[r2SCAN] AlGaO2 [Imm2, No. 44]: unit-cell volume = 104.6 Å³, number of formula units Z = 2
[optB88-vdW] Co2GaAl [P4/mmm, No. 123]: cell volume V = 47.42 Å³, number of atoms in the cell = 4, volume per atom = 11.86 Å³
[PBE] TiRuPtSi2 [I-4m2, No. 119]: volume of the conventional unit cell (10 atoms) = 153.5 Å³
[r2SCAN] GaAl6SbAs6 [Cm, No. 8]: volume of the unit cell = 664.5 Å³, number of atoms in the cell = 28